Calculated properties

We ran PET-OMat-S (machine-learned potential) on La₄PtCu₂Pd in Pmm2, No. 25 and found that its cell volume (8 atoms) is 204.6 Å³ and its volume per atom is 25.58 Å³.
We ran PBEsol on Tc3Si2Te6 in P-31c and found that its cell volume is 501.3 Å³ and its number of atoms in the cell is 22.
When KLa₅Se₈ in I4̄, No. 82 is calculated with r2SCAN+rVV10, the cell volume (28 atoms) is 759.1 Å³.
We ran PBEsol on Pt₂AuAg in P2/m, No. 10 and found that its cell volume (Z = 1) is 62.97 Å³.
We ran PET-MAD-S 1.6 (machine-learned potential) on Pd6Cu6In2Sn in C2/m and found that its cell volume is 441.5 Å³ and its number of atoms in the cell is 30.
When MgRh6P4 in P-6m2 is calculated with PBE, the cell volume is 153.8 Å³ and the number of formula units Z is 1.
When W₃N in P6₃22, No. 182 is calculated with vdW-DF-C09, the cell volume (Z = 2) is 105.6 Å³.
When LaFCl2 in R3m is calculated with rev-vdW-DF2, the cell volume (hexagonal axes, Z = 3) is 287.5 Å³.
When r-BN in R3m, No. 160 is calculated with optB86b-vdW, the cell volume (hexagonal axes, 6 atoms) is 53.16 Å³.
We ran r2SCAN+rVV10 on Ca₃La₂Cu₆ in R3̄m, No. 166 and found that its cell volume (hexagonal axes) is 823.0 Å³ and its number of atoms in the cell is 33.
We ran MACE-MPA-0 (machine-learned potential) on ZnCdAlGa₃O₈ in P1̄, No. 2 and found that its cell volume is 154.9 Å³ and its number of formula units Z is 1.
We ran r2SCAN+U on NiSO4 in Cmcm and found that its cell volume is 257.0 Å³ and its number of atoms in the cell is 24.
We ran LDA on Ni₂SiP₃ in Pm, No. 6 and found that its cell volume (Z = 1) is 79.50 Å³.
When Rh2ZnPdBi8 in Cmmm is calculated with PET-OMAD-S (machine-learned potential), the cell volume (Z = 2) is 613.1 Å³.
We ran MACE-MPA-0 (machine-learned potential) on Al4P3As in Cm and found that its cell volume is 340.3 Å³, its number of atoms in the cell is 16 and its volume per atom is 21.27 Å³.
When SrCaRh₂Ge₂ in P4mm, No. 99 is calculated with r2SCAN, the cell volume is 130.9 Å³, the number of formula units Z is 1 and the volume per atom is 21.82 Å³.
When Mo₅Ge₃ in P6₃/mcm, No. 193 is calculated with PET-OMATPES (a learned potential that was trained on r2SCAN), at its own relaxed structure and not DFT's, the cell volume is 243.4 Å³ and the number of atoms in the cell is 16.
When Cs2AgInCl6 double perovskite in Fm-3m is calculated with PBE, the cell volume (40 atoms) is 1207 Å³ and the volume per atom is 30.17 Å³.
When BeGeCl₄ in P2₁/m, No. 11 is calculated with vdW-DF-cx, the cell volume (Z = 2) is 291.6 Å³.
We ran r2SCAN on HfTi₂Se₆ in C2/m, No. 12 and found that its cell volume (18 atoms) is 437.2 Å³.
When RbBeSiF₇ in P3m1, No. 156 is calculated with r2SCAN0, the cell volume is 149.9 Å³ and the number of formula units Z is 1.
When ScSb3S6 in R-3 is calculated with LDA, the cell volume (hexagonal axes) is 1464 Å³, the number of formula units Z is 6 and the volume per atom is 24.39 Å³.
When K₃SbO₄ in Imm2, No. 44 is calculated with PBEsol, the cell volume is 368.3 Å³, the number of formula units Z is 2 and the volume per atom is 23.02 Å³.
When MnPtFe10 in P1 is calculated with PBEsol (remark: doubtful), the cell volume is 126.2 Å³ and the number of formula units Z is 1.
When CuPuSnS₃ in P2₁/m, No. 11 is calculated with r2SCAN, the cell volume (12 atoms) is 276.4 Å³ and the volume per atom is 23.03 Å³.
When CaLaFe₂O₆ in P2₁/m, No. 11 is calculated with r2SCAN+U, the cell volume is 230.6 Å³, the number of formula units Z is 2 and the volume per atom is 11.53 Å³.
We ran PBEsol on β-GeTe and found that its cell volume (Z = 4) is 206.2 Å³.
When K₂Nb₆P₃S₆ in P6̄2m, No. 189 is calculated with r2SCAN, the cell volume (Z = 1) is 334.7 Å³ and the volume per atom is 19.69 Å³.
We ran r2SCANh on B27-TiB and found that its cell volume is 84.16 Å³ and its number of formula units Z is 4.
We ran r2SCAN on Ge₃SeTe₂ in P3m1, No. 156 and found that its cell volume is 158.3 Å³ and its number of atoms in the cell is 6.
We ran SCAN on ZrGe in Fm-3m and found that its cell volume (8 atoms) is 160.2 Å³.
When Hg₄SeTe₃ in P3m1, No. 156 is calculated with PBEsol, the cell volume is 265.3 Å³ and the number of formula units Z is 1.